DFT results

compound	space group	functional	remark	result
monoclinic AuPS2	Cm, #8	DFT-LDA	-	unit cell volume 158.1 Å³; number of formula units Z 2
hexagonal WCrSe4	P-6m2, #187	rev-vdW-DF2	-	unit cell volume 118.4 Å³; number of formula units Z 1
orthorhombic KScZr2O6	Amm2, #38	LAK	-	unit cell volume 288.7 Å³; number of formula units Z 2
cubic CdSc3C	Pm-3m, #221	DFT (PBEsol)	-	unit cell volume 91.82 Å³; number of formula units Z 1
cubic VCoSb	F-43m, #216	DFT (r2SCAN)	-	unit cell volume (Z = 4) 196.3 Å³
monoclinic HfNi2N	P2_1/c, #14	DFT (r2SCAN)	-	unit cell volume 723.2 Å³; number of atoms in the cell 64
hexagonal Y2In	P6_3/mmc, #194	DFT (PBEsol)	-	unit cell volume (Z = 2) 163.5 Å³
YAuSn	P63mc	r²SCAN+SOC	-	unit cell volume 140.5 Å³; number of formula units Z 2
LaNi2Sn2	P21/m	DFT (r2SCAN)	-	unit cell volume (10 atoms) 203.0 Å³
hexagonal Nb5Ge3B	P6_3/mcm, #193	DFT (r2SCAN)	-	unit cell volume (Z = 2) 276.5 Å³; volume per atom 15.36 Å³
MgZrO3	Pnma	hybrid DFT (HSE06)	-	unit cell volume (20 atoms) 227.7 Å³
Mg12In5Bi2	C2/m	DFT (r2SCAN)	-	unit cell volume 926.1 Å³; number of formula units Z 2; volume per atom 24.37 Å³
Nb2Ti2CN2	Imm2	hybrid DFT (HSE06)	-	unit cell volume 160.1 Å³; number of formula units Z 2
Ti2Au	I4/mmm	DFT (PBEsol)	-	unit cell volume (6 atoms) 99.48 Å³; volume per atom 16.58 Å³
trigonal Li2C9Br	P-3m1, #164	DFT (r2SCAN)	-	unit cell volume 282.2 Å³; number of formula units Z 2
tetragonal Ti3NbCN3	P4/mmm, #123	mBEEF	-	unit cell volume 79.17 Å³; number of atoms in the cell 8
hexagonal Li2Sn	P6/mmm, #191	DFT (r2SCAN)	-	unit cell volume 55.98 Å³; number of formula units Z 1
cubic Hf2FeAl3	P4_332, #212	DFT (r2SCAN)	-	unit cell volume (Z = 4) 391.2 Å³
Dy4PdGa12	Im-3m	DFT (r2SCAN)	-	unit cell volume 625.3 Å³; number of atoms in the cell 34
rhombohedral Ta2CoNi3	R-3m, #166	r²SCAN-L	-	unit cell volume (hexagonal axes) 228.8 Å³; number of formula units Z 3
monoclinic Be2Ge2PBiAs2	C2, #5	DFT (r2SCAN)	-	unit cell volume (Z = 2) 335.1 Å³
rhombohedral Ge3As2Te3	R3m, #160	DFT (r2SCAN)	-	unit cell volume (hexagonal axes, 24 atoms) 643.0 Å³
CuPt-ordered Ga2SbAs	R3m	DFT (PBE)	-	unit cell volume (hexagonal axes) 323.0 Å³; number of atoms in the cell 12
Te	Cmmm	r²SCAN+D3(BJ)	doubtful: the cell's symmetry or starting geometry may have kept it from a lower structure	unit cell volume 63.49 Å³; number of atoms in the cell 2
monoclinic C14Cl8S2	P2_1/c, #14	r²SCAN+D3(BJ)	-	unit cell volume 827.0 Å³; number of formula units Z 2
orthorhombic Li5NI2	Immm, #71	PET-OMAD-S (machine-learned potential)	-	unit cell volume (Z = 2) 315.3 Å³
cubic PbS2	Pa-3, #205	BEEF-vdW	-	unit cell volume (12 atoms) 346.7 Å³
tetragonal VIrGe	P-42m, #111	PET-OMat-S (machine-learned potential)	-	unit cell volume 202.1 Å³; number of atoms in the cell 12
La8Cu7O19	C2/c	r²SCAN+U	-	unit cell volume 1778 Å³; number of atoms in the cell 136
monoclinic Sc2In3YN6	C2/m, #12	PET-OMAD-S (machine-learned potential)	-	unit cell volume 297.0 Å³; number of atoms in the cell 24; volume per atom 12.37 Å³
tetragonal PdZr2SnTe2	P-4m2, #115	DFT (r2SCAN)	-	unit cell volume (Z = 1) 137.5 Å³
LiCa2ReO6	Fm-3m	DFT (r2SCAN)	-	unit cell volume (Z = 4) 449.4 Å³; volume per atom 11.23 Å³